RbKAu$_{2}$C$_{4}$ (I4/mmm) | DFT (r2SCAN) | volume per atom: 25 Å³/atom
CMoTi, slab cut parallel to the (11-20) plane, ~8 Å thick, outermost Ti replaced by Hf | DFT (PBEsol) | vacuum work function: 3.4 eV